{"compound": "NiLa2CaBa", "space_group": "P4/mmm, no. 123", "method": "r2SCAN", "cell volume V [Å³]": 187.7, "number of formula units Z": 1, "volume per atom [Å³]": 37.54}
{"compound": "Ni3HgCs4F12", "space_group": "R-3m, no. 166", "method": "PET-OMat-S (machine-learned potential)", "cell volume (hexagonal axes, 60 atoms) [Å³]": 1072}
{"compound": "zinc-blende CdSe", "space_group": "F-43m, no. 216", "method": "PET-OMAD-S (machine-learned potential)", "volume of the conventional unit cell [Å³]": 225.2, "number of atoms in the cell": 8}
{"compound": "GaPdRuHf", "space_group": "I-4m2, no. 119", "method": "HSE06", "cell volume V (Z = 2) [Å³]": 124.6}
{"compound": "Ag2SiSSe2", "space_group": "Cmc21, no. 36", "method": "LDA", "volume of the conventional unit cell (24 atoms) [Å³]": 522.2}
{"compound": "AlSnMg6", "space_group": "P4/mmm, no. 123", "method": "SevenNet-l3i5 (machine-learned potential)", "cell volume V (8 atoms) [Å³]": 175.2}
{"compound": "NaFrSe", "space_group": "P4/nmm, no. 129", "method": "r2SCAN", "volume of the unit cell (Z = 2) [Å³]": 209.5}
{"compound": "TbThAl4", "space_group": "F-43m", "method": "r2SCAN", "unit cell volume [Å³]": 503.3, "number of atoms in the cell": 24}
{"compound": "CuPVO4", "space_group": "P21/c", "method": "PBE+U", "cell volume (28 atoms) [Å³]": 349.2, "volume per atom [Å³]": 12.47}
{"compound": "W2Re2SSe7", "space_group": "P3m1", "method": "r2SCAN+D3(BJ)", "cell volume (12 atoms) [Å³]": 239.8}
{"compound": "Zn8Hg7EuSe8S8", "space_group": "R3m, no. 160", "method": "r2SCAN+rVV10", "unit-cell volume (hexagonal axes, 96 atoms) [Å³]": 2340, "volume per atom [Å³]": 24.38}
{"compound": "Pd2Rb3H5", "space_group": "Immm, no. 71", "method": "r2SCAN+rVV10", "unit cell volume [Å³]": 343.4, "number of formula units Z": 2, "volume per atom [Å³]": 17.17}